DFT results

Formula & Symmetry & Method & Remark & Result \\
\hline
Si(100) deposited on InAs(100) & - & r²SCAN+rVV10 with HSE06 band edges & - & conduction band offset ΔE$_c$ (positive if lower in InAs) 0.818 eV \\
Bi$_2$Rh$_3$S$_2$ & No. 199 & r2SCAN meta-GGA & - & E$_{form}$ -0.41 eV per atom \\
BaSrMgBi2 & Cmc21 & r²SCAN+rVV10 and r²SCAN & signs depend on the cell's orientation & piezoelectric matrix element e$_{15}$ (stress-charge form) 0.07 C/m²; piezoelectric matrix element e$_{24}$ (stress-charge form) 0.21 C/m²; piezoelectric matrix element e$_{31}$ (stress-charge form) 0.03 C/m²; piezoelectric matrix element e$_{32}$ (stress-charge form) 0.52 C/m²; piezoelectric matrix element e$_{33}$ (stress-charge form) -0.71 C/m² \\
matlockite lead chloride fluoride & - & r2SCAN meta-GGA & - & Froehlich coupling parameter of the electron polaron 2.98; polaronic binding energy of a conduction electron 95 meV; e⁻ polaron eff. mass 0.84 m₀; average LO phonon energy 31 meV \\